{"compound": "Ta3Be2", "space_group": "#127", "method": "DFT-r2SCAN", "formation energy relative to the convex hull [meV atom⁻¹]": 0.0, "cohesion energy [eV per atom]": 6.50, "density of states at the Fermi level [per eV per atom]": 0.69, "unrenormalized Sommerfeld coefficient γ0 [mJ/(mol K²)]": 8.20, "ρ_calc [g/cm^3]": 13.24, "ΔEf with SOC [eV per atom]": -0.208, "observed": "density = 13.27 g/cm³ (X-ray density)"}
{"compound": "Li4Y3PaSe8", "space_group": "#166", "method": "DFT-r2SCAN", "formation energy relative to the convex hull [meV atom⁻¹]": 27, "cohesion energy [eV per atom]": 4.66, "density of states at the Fermi level [per eV per atom]": 0.35, "unrenormalized Sommerfeld coefficient γ0 [mJ/(mol K²)]": 13.4, "ρ_calc [g/cm^3]": 5.14, "ΔEf with SOC [eV per atom]": -1.824}
{"compound": "Sc6Zn5Ge", "space_group": "#65", "method": "DFT-r2SCAN", "formation energy relative to the convex hull [meV atom⁻¹]": 39, "cohesion energy [eV per atom]": 3.43, "density of states at the Fermi level [per eV per atom]": 0.77, "unrenormalized Sommerfeld coefficient γ0 [mJ/(mol K²)]": 21.8, "ρ_calc [g/cm^3]": 5.03}
{"compound": "Zr3VTe8", "space_group": "#12", "method": "r2SCAN+rVV10", "formation energy relative to the convex hull [meV atom⁻¹]": 63, "cohesion energy [eV per atom]": 4.44, "density of states at the Fermi level [per eV per atom]": 0.43, "unrenormalized Sommerfeld coefficient γ0 [mJ/(mol K²)]": 12.1, "ρ_calc [g/cm^3]": 6.05, "ΔEf with SOC [eV per atom]": -0.866}
{"compound": "TiW7", "space_group": "#166", "method": "DFT-r2SCAN", "formation energy relative to the convex hull [meV atom⁻¹]": 3, "cohesion energy [eV per atom]": 7.62, "density of states at the Fermi level [per eV per atom]": 0.34, "unrenormalized Sommerfeld coefficient γ0 [mJ/(mol K²)]": 6.32, "ρ_calc [g/cm^3]": 17.49, "ΔEf with SOC [eV per atom]": -0.053}
{"compound": "Zr6TaIr5", "space_group": "#65", "method": "DFT-r2SCAN", "formation energy relative to the convex hull [meV atom⁻¹]": 117, "cohesion energy [eV per atom]": 7.22, "density of states at the Fermi level [per eV per atom]": 0.52, "unrenormalized Sommerfeld coefficient γ0 [mJ/(mol K²)]": 14.8, "ρ_calc [g/cm^3]": 12.96, "ΔEf with SOC [eV per atom]": -0.733}
{"compound": "La2CoN3", "space_group": "#71", "method": "DFT-r2SCAN", "formation energy relative to the convex hull [meV atom⁻¹]": 0.0, "cohesion energy [eV per atom]": 5.56, "density of states at the Fermi level [per eV per atom]": 0.25, "unrenormalized Sommerfeld coefficient γ0 [mJ/(mol K²)]": 3.48, "ρ_calc [g/cm^3]": 7.10}
{"compound": "Mg4Pd15Zn", "space_group": "#123", "method": "DFT-r2SCAN", "formation energy relative to the convex hull [meV atom⁻¹]": 19, "cohesion energy [eV per atom]": 3.92, "density of states at the Fermi level [per eV per atom]": 0.93, "unrenormalized Sommerfeld coefficient γ0 [mJ/(mol K²)]": 43.8, "ρ_calc [g/cm^3]": 9.69}